1. RaTiTeO6 (P-31c): DFT-r2SCAN convex hull distance ΔE_hull 0.0 meV per atom, cohesive energy per atom 5.25 eV/atom, mass per unit volume 5.84 g cm⁻³, formation energy with SOC -2.414 eV/atom
2. orthorhombic NbK3S4 (Pnma): r2SCAN+rVV10 convex hull distance ΔE_hull 0.0 meV per atom, cohesive energy per atom 4.18 eV/atom, mass per unit volume 2.45 g cm⁻³
3. orthorhombic PbSr2 (Pnma): DFT-r2SCAN convex hull distance ΔE_hull 0.0 meV per atom, cohesive energy per atom 2.85 eV/atom, mass per unit volume 5.41 g cm⁻³, formation energy with SOC -0.734 eV/atom
4. monoclinic PuPbAgO5 (C2/c): r2SCAN+U convex hull distance ΔE_hull 163 meV per atom, mass per unit volume 7.86 g cm⁻³
5. monoclinic AlYBaS4 (P21/m): r2SCAN+rVV10 convex hull distance ΔE_hull 51 meV per atom, cohesive energy per atom 5.30 eV/atom, mass per unit volume 3.70 g cm⁻³
6. Ca2CeThP4 (P2/m): r2SCAN+rVV10 convex hull distance ΔE_hull 2 meV per atom, cohesive energy per atom 5.23 eV/atom, mass per unit volume 4.79 g cm⁻³, formation energy with SOC -1.572 eV/atom
7. KTaMoO6 (P3): DFT-r2SCAN convex hull distance ΔE_hull 70 meV per atom, cohesive energy per atom 6.01 eV/atom, mass per unit volume 4.88 g cm⁻³, formation energy with SOC -2.512 eV/atom
8. Cs2PoO3 (P-3): r2SCAN+rVV10 convex hull distance ΔE_hull 0.0 meV per atom, cohesive energy per atom 3.56 eV/atom, mass per unit volume 5.60 g cm⁻³, formation energy with SOC -1.393 eV/atom
9. monoclinic Ac2PmCs3Te6 (C2/m): r2SCAN+rVV10 (remark: 4f levels left out) convex hull distance ΔE_hull 5 meV per atom, mass per unit volume 5.56 g cm⁻³, formation energy with SOC -1.723 eV/atom
10. orthorhombic TaCr3Cu2S8 (Pmna): DFT-r2SCAN convex hull distance ΔE_hull 0.0 meV per atom, cohesive energy per atom 4.53 eV/atom, mass per unit volume 4.87 g cm⁻³, formation energy with SOC -0.971 eV/atom
11. rhombohedral PdSrO3 (R-3c): DFT-r2SCAN convex hull distance ΔE_hull 55 meV per atom, cohesive energy per atom 4.46 eV/atom, mass per unit volume 6.52 g cm⁻³
12. trigonal OsAlBaO6 (P312): DFT-r2SCAN convex hull distance ΔE_hull 21 meV per atom, cohesive energy per atom 5.63 eV/atom, mass per unit volume 5.88 g cm⁻³, formation energy with SOC -2.210 eV/atom